Simulation summary

1. MoGa2B (Cmmm): r²SCAN unit cell volume 219.4 Å³, number of atoms in the cell 16
2. Hf2ZrTiO8 (Amm2, orthorhombic): PET-OMAD-S+D3(BJ) (machine-learned potential) unit cell volume (24 atoms) 250.7 Å³